DFT results

Calculations on SrPd2P2 (I4/mmm) with r²SCAN yield a theoretical density of 6.78 g cm⁻³ and a DOS at EF of 0.36 per eV per atom.
Calculations on skutterudite IrSb3 with HSE yield a theoretical smallest direct band-gap energy Eg,dir of 0.68 eV.
With PET-MAD-S 1.6 (machine-learned potential), we obtain for tetragonal TiWAl2 (P4/mmm) (remark: without LO-TO splitting) a highest phonon wavenumber at q = 0 (without LO–TO splitting) of 330 cm⁻¹.
Calculations on RhRu3 (P-6m2) with r²SCAN yield a ρλ perpendicular to the c-axis of 4.822 10⁻¹⁶ Ω m² and a ρλ figure of merit for c-axis transport of 7.653 10⁻¹⁶ Ω m².